rhombohedral Fe2Ir3 (R-3m), (0001)-oriented surface by RPBE (remark: on (0001), next to Ir) -> barrier to splitting adsorbed O2 in RPBE 0.23 eV, energy of O2's fragments side by side in RPBE -0.46 eV